Computed values

When VGe2 (P6222) (+2.4% biaxial strain in the (11-20) plane) is calculated with r2SCAN meta-GGA, the V/N is 15.0 Å3/atom.